Calculated properties

r2SCAN predicts that Pr4Zn2P2O5 (Cmce) has a surface energy weighted by Wulff facet area fractions of 0.61 J m-2, a proportion of the equilibrium particle surface occupied by the dominant facet type of 69 % and a Wulff shape elongation of 1.08.